formula, space group, functional, net moment per formula unit [μB]
distrontium cuprate (Sr₂CuO₃), "Immm, no. 71", r2SCAN+U+rVV10, 0.00
VCr2C2, Cmcm, PBEsol, 0.00
NiFeZnO₄, "Imma, no. 74", PBEsol, 0.00
Au₃Pt₉Zr₉Y₃Sb₁₆, "R3, no. 146", r2SCAN, 0.00
tetragonal SrTiO3, I4/mcm, r2SCAN+U+rVV10, 0.00
Ba2Ge2Bi, P63/mmc, r2SCAN, 0.00
PtMgCa, "Pnma, no. 62", r2SCAN, 0.00
Cs2SrHgBi2, Pmc21, r2SCAN, 0.00